First-principles data

| Formula | Symmetry | Method | Remark | Result |
|---|---|---|---|---|
| Hf3Zr3MnSn2 | P-62m | r2SCAN | - | logarithmic volume derivative of the magnetic moment 1.53 |
| CrGa2Ti5 | P-4m2, No. 115 | r2SCAN | - | logarithmic volume derivative of the magnetic moment 1.46; modulus of hydrostatic compression 114 GPa |
| GaMnPt6 | P4/mmm, No. 123 | r2SCAN | - | logarithmic volume derivative of the magnetic moment 0.61; modulus of hydrostatic compression 232 GPa |
| La2MnNiSi4 | Amm2 | r2SCAN | - | logarithmic volume derivative of the magnetic moment 0.62; modulus of hydrostatic compression 99.7 GPa |
| AgCrS4Ta | Imma, No. 74 | r2SCAN | - | logarithmic volume derivative of the magnetic moment 1.39; modulus of hydrostatic compression 82.6 GPa |
| La4Mn6O19 | I23, No. 197 | r2SCAN+U | - | logarithmic volume derivative of the magnetic moment 0.50; modulus of hydrostatic compression 150 GPa |
| Y4FeGa12 | Im-3m | r2SCAN | - | logarithmic volume derivative of the magnetic moment 1.16; modulus of hydrostatic compression 82.4 GPa |
| Co2ScTa | P4/mmm, No. 123 | r2SCAN | - | logarithmic volume derivative of the magnetic moment 1.19; modulus of hydrostatic compression 148 GPa |
| HfMn3Pt12 | P4/mmm, No. 123 | r2SCAN | - | logarithmic volume derivative of the magnetic moment 0.43; modulus of hydrostatic compression 232 GPa |
| MnFeGe | Pnma | r2SCAN | - | logarithmic volume derivative of the magnetic moment 1.16; modulus of hydrostatic compression 102 GPa |
| GaRu2Zn6 | C2/m, No. 12 | r2SCAN | - | logarithmic volume derivative of the magnetic moment 3.37; modulus of hydrostatic compression 136 GPa |
| FeNb4Te4 | Pbam, No. 55 | r2SCAN+rVV10 | - | logarithmic volume derivative of the magnetic moment 0.29; modulus of hydrostatic compression 21.5 GPa |
| Ir4Ni | R-3m, No. 166 | r2SCAN | - | logarithmic volume derivative of the magnetic moment 4.61; modulus of hydrostatic compression 333 GPa |
| cerium monosilicide | Pnma, No. 62 | r2SCAN | - | logarithmic volume derivative of the magnetic moment 1.42; modulus of hydrostatic compression 63.7 GPa |
| Al4Fe2Ni | I4/mmm, No. 139 | r2SCAN | - | logarithmic volume derivative of the magnetic moment 1.70; modulus of hydrostatic compression 124 GPa |
| Mo3Cr2MnB4 | Amm2 | r2SCAN | - | logarithmic volume derivative of the magnetic moment 4.33; modulus of hydrostatic compression 272 GPa |
| Ca2Sb3Sr3 | P6_3/mcm, No. 193 | r2SCAN+rVV10 | - | logarithmic volume derivative of the magnetic moment -0.06; modulus of hydrostatic compression 35.5 GPa |
| Fe2ScSi2 | I4/mmm, No. 139 | r2SCAN | - | logarithmic volume derivative of the magnetic moment 0.82; modulus of hydrostatic compression 132 GPa |
| MAX-phase GaNV2 | - | r2SCAN | - | logarithmic volume derivative of the magnetic moment 6.41; modulus of hydrostatic compression 148 GPa |
| cubic Laves phase GdNi2 | - | r2SCAN | - | logarithmic volume derivative of the magnetic moment 0.37; modulus of hydrostatic compression 124 GPa |
| Al8Mn4Nd | I4/mmm, No. 139 | r2SCAN | 4f moments left out | logarithmic volume derivative of the magnetic moment 1.33; modulus of hydrostatic compression 92.1 GPa |
| LaMnSi | P4/nmm, No. 129 | r2SCAN | - | logarithmic volume derivative of the magnetic moment 0.48; modulus of hydrostatic compression 58.8 GPa |
| InNi6Ti | P4/mmm, No. 123 | r2SCAN | - | logarithmic volume derivative of the magnetic moment 2.00; modulus of hydrostatic compression 192 GPa |
| Hf3FeRh2 | P4/mmm | r2SCAN | - | logarithmic volume derivative of the magnetic moment 2.37; modulus of hydrostatic compression 172 GPa |